hexagonal NaSnN (P63mc, no. 186) / HSE / calculated energy gap: 1.8 eV
Rb4PbU3S12 (Im-3m) / HSE / calculated energy gap: 1.3 eV
Se2S (P1) / HSE / calculated energy gap: 2.4 eV
monoclinic PtAu2F8 (P21/c, no. 14) / HSE / calculated energy gap: 2.1 eV
tetragonal Sc2FeGeC (P4/mmm, no. 123) / HSE / calculated energy gap: 0.0 eV
Li4Mn3VS8 (R-3m) / r²SCAN / calculated energy gap: 0.0 eV
monoclinic TaW2S4Se2 (Cm, no. 8) / HSE06+D3(BJ) / calculated energy gap: 0.0 eV
orthorhombic HfVNi2Ge2 (Pmm2, no. 25), superlattice period 2 + 2 / PBEsol+DMFT / calculated energy gap: 0.0 eV
monoclinic LiLu2RuO6 (P21/c, no. 14) / PBEsol+DMFT / calculated energy gap: 1.1 eV
cubic Ta6IrRh (Pm-3, no. 200), at the lattice parameters of Mo6IrRh / HSE / calculated energy gap: 0.0 eV
trigonal KAgTcCl6 (P-31c, no. 163) / r²SCAN+rVV10 / calculated energy gap: 1.5 eV
monoclinic Cd2Sn2AsP3 (C2, no. 5) / DD-RSH-CAM with spin-orbit coupling / calculated energy gap: 0.9 eV
orthorhombic CdGa2Cl4 (Pbam, no. 55) / HSE / calculated energy gap: 3.4 eV
rhombohedral InCmSe2 (R-3m, no. 166) / r²SCAN+rVV10 / calculated energy gap: 1.0 eV
monoclinic Rb4Sn2Te7 (C2, no. 5) / HSE / calculated energy gap: 1.8 eV
Rh5Al (Cmmm), (100) surface, 11.3 Å film / GGA-PBEsol / calculated energy gap: 0.0 eV
triclinic C6H17AsN2O5 (P-1, no. 2) / ωB97X / calculated energy gap: 10.4 eV
orthorhombic CsHoSiS4 (P212121, no. 19) / r²SCAN (remark: 4f levels left out) / calculated energy gap: 3.3 eV
orthorhombic Zr2PtCuAl4 (Amm2, no. 38) / HSE / calculated energy gap: 0.0 eV
Pd8Ga2Te (Immm) / r²SCAN / calculated energy gap: 0.0 eV
cubic tin diselenide (Fd-3m, no. 227) / HSE / calculated energy gap: 0.9 eV; vs observed: SnSe2 (P-3m1): band gap = 1.02 eV
monoclinic C5F2BrI2N (P21/c, no. 14) / DD-PBE0+SOC / calculated energy gap: 4.9 eV
rhombohedral Ti3N (R-3c, no. 167) / vdW-DF3-opt1 / calculated energy gap: 0.0 eV
tetragonal manganese germanium diarsenide (I-42d, no. 122) / HSEsol / calculated energy gap: 1.7 eV